DFT results

We ran r²SCAN+rVV10 on Gd(OH)2I in P21/m and found that its energy above hull (E_hull) is 0.0 meV atom⁻¹, its energy of cohesion is 4.73 eV per atom, its density is 6.14 g/cc and its energy of formation including the spin-orbit interaction is -2.041 eV per atom.